Within a photovoltaic cell's simulation (drift-diffusion, with HSE06's gap and AMSET on r2SCAN's bands), ZnPb₇Cs₈O₁₂ in R3, no. 146 (light: 450, lifetime: 1, gap: HSE06, bands: semilocal) is found to have a PCE under a 450 nm laser of 54.4 %, a Voc (450 nm laser) of 1.77 V, an Isc per watt of incident laser power at 450 nm of 349 mA/W and a FF under 450 nm laser irradiation of 88 %.